{"formula": "P-62m TaN(11-20) on Pm-3m BaZrO3(100)", "xc": "r²SCAN+rVV10 with HSE06 band edges", "remark": "this method failed a lab check: a barrier's change between two metals on one substrate", "n-type Schottky barrier [eV]": 2.09, "p-type Schottky barrier [eV]": 2.59}
{"formula": "molybdenum phosphide (10-11) on a CdZnTe2(100) [zincblende (110)] substrate", "xc": "r²SCAN+rVV10 with HSE06 band edges", "remark": "this method failed a lab check: a barrier's change between two metals on one substrate", "n-type Schottky barrier [eV]": 1.29, "p-type Schottky barrier [eV]": 0.241}